Simulation summary

According to DFT-r2SCAN, La2ZrO5 (space group Pnma) has a high-frequency edge of the phonon DOS of 736 cm-1, a zone-center wavenumber νLO of the highest longitudinal mode of 666 cm-1, a first moment of the normalized phonon density of states of 292 cm-1, a Debye temperature from the mean phonon frequency of 560 K, a maximum phonon gap of 0 cm-1 and a zero-point energy of 54.3 meV atom⁻¹.
At the DFT-r2SCAN level, Be2(BO3)F (space group R-3c) shows a high-frequency edge of the phonon DOS of 1460 cm-1, a zone-center wavenumber νLO of the highest longitudinal mode of 1460 cm-1, a first moment of the normalized phonon density of states of 628 cm-1, a Debye temperature from the mean phonon frequency of 1205 K, a maximum phonon gap of 219 cm-1 and a zero-point energy of 116.9 meV atom⁻¹.
According to DFT-r2SCAN, CaZnGeO4 (space group Cmcm) has a high-frequency edge of the phonon DOS of 808 cm-1, a zone-center wavenumber νLO of the highest longitudinal mode of 808 cm-1, a first moment of the normalized phonon density of states of 359 cm-1, a Debye temperature from the mean phonon frequency of 688 K, a maximum phonon gap of 95 cm-1 and a zero-point energy of 66.7 meV atom⁻¹.
At the DFT-r2SCAN level, LaIr2Ge2 (space group P4/nmm) shows a high-frequency edge of the phonon DOS of 262 cm-1, a first moment of the normalized phonon density of states of 142 cm-1, a Debye temperature from the mean phonon frequency of 273 K, a maximum phonon gap of 16 cm-1, a zero-point energy of 26.5 meV atom⁻¹ and a mass-specific isochoric heat capacity at 298 K of 0.178 J/g·K.
At the DFT-r2SCAN level, Al4SnO7 (space group Pmn21) shows a high-frequency edge of the phonon DOS of 1013 cm-1, a zone-center wavenumber νLO of the highest longitudinal mode of 1013 cm-1, a first moment of the normalized phonon density of states of 454 cm-1, a Debye temperature from the mean phonon frequency of 870 K, a maximum phonon gap of 97 cm-1 and a zero-point energy of 84.3 meV atom⁻¹.
At the r²SCAN+U level, NiGa2CrO6 (space group C2/c) (remark: may be too low, without LO-TO splitting) shows a high-frequency edge of the phonon DOS of 752 cm-1.
At the DFT-r2SCAN level, calcium pyrotantalate (space group C2/m) shows a high-frequency edge of the phonon DOS of 951 cm-1, a zone-center wavenumber νLO of the highest longitudinal mode of 950 cm-1, a first moment of the normalized phonon density of states of 356 cm-1, a Debye temperature from the mean phonon frequency of 683 K, a maximum phonon gap of 144 cm-1 and a zero-point energy of 66.2 meV atom⁻¹.
At the r²SCAN+rVV10 level, Cs2AgTaS4 (space group Fddd) shows a high-frequency edge of the phonon DOS of 428 cm-1, a first moment of the normalized phonon density of states of 160 cm-1, a Debye temperature from the mean phonon frequency of 307 K, a maximum phonon gap of 140 cm-1, a zero-point energy of 29.8 meV atom⁻¹ and a mass-specific isochoric heat capacity at 298 K of 0.271 J/g·K.
According to DFT-r2SCAN, wolframite-type ScTaO4 (space group P2/c) has a high-frequency edge of the phonon DOS of 835 cm-1, a zone-center wavenumber νLO of the highest longitudinal mode of 835 cm-1, a first moment of the normalized phonon density of states of 380 cm-1, a Debye temperature from the mean phonon frequency of 729 K, a maximum phonon gap of 0 cm-1 and a zero-point energy of 70.7 meV atom⁻¹.
At the r²SCAN+U level, o-holmium manganite shows a high-frequency edge of the phonon DOS of 669 cm-1, a zone-center wavenumber νLO of the highest longitudinal mode of 669 cm-1, a first moment of the normalized phonon density of states of 338 cm-1, a Debye temperature from the mean phonon frequency of 648 K, a maximum phonon gap of 0 cm-1 and a zero-point energy of 62.8 meV atom⁻¹.
According to DFT-r2SCAN, Ga4B6O15 (space group R3) has a high-frequency edge of the phonon DOS of 1462 cm-1, a zone-center wavenumber νLO of the highest longitudinal mode of 1462 cm-1, a first moment of the normalized phonon density of states of 586 cm-1, a Debye temperature from the mean phonon frequency of 1125 K, a maximum phonon gap of 178 cm-1 and a zero-point energy of 109.0 meV atom⁻¹.
At the r²SCAN+U level, Ba2NiFe10Sn2O22 (space group P-3m1) shows a high-frequency edge of the phonon DOS of 743 cm-1, a first moment of the normalized phonon density of states of 349 cm-1, a Debye temperature from the mean phonon frequency of 670 K, a maximum phonon gap of 21 cm-1, a zero-point energy of 64.9 meV atom⁻¹ and a mass-specific isochoric heat capacity at 298 K of 0.483 J/g·K.